hexagonal yttrium iridium arsenide YIrAs (space group P-62m) by DFT-r2SCAN => mean Bader charge (Y) 1.68 e, mean Bader charge (Ir) -0.87 e, mean Bader charge (As) -0.80 e
Sc4Pt3Ge (space group R-3m) by DFT-r2SCAN => mean Bader charge (Sc) 1.64 e, mean Bader charge (Pt) -1.81 e, mean Bader charge (Ge) -1.11 e
tetragonal silver gold germanide Ag4Au4Ge (space group I4/mmm) by DFT-r2SCAN => mean Bader charge (Ag) 0.17 e, mean Bader charge (Au) -0.23 e, mean Bader charge (Ge) 0.23 e
C8H6O5Zn (space group Pca21) by r2SCAN+rVV10 => mean Bader charge (Zn) 1.39 e, mean Bader charge (H) 0.28 e, mean Bader charge (C) 0.41 e, mean Bader charge (O) -1.26 e
tetragonal CaHf2Ir3 intermetallic (space group P4/mmm) by DFT-r2SCAN => mean Bader charge (Ca) 1.33 e, mean Bader charge (Hf) 1.82 e, mean Bader charge (Ir) -1.66 e
orthorhombic lanthanum gold silicide La2Au2Si3 (space group Cmcm) by DFT-r2SCAN => mean Bader charge (La) 1.49 e, mean Bader charge (Au) -0.83 e, mean Bader charge (Si) -0.44 e
orthorhombic ytterbium platinum oxide YbPtO3 (space group Cmcm) by DFT-r2SCAN => mean Bader charge (Yb) 1.95 e, mean Bader charge (Pt) 1.32 e, mean Bader charge (O) -1.09 e
monoclinic Ga2Se2S (space group Cc) by DFT-r2SCAN => mean Bader charge (Ga) 1.16 e, mean Bader charge (Se) -0.71 e, mean Bader charge (S) -0.90 e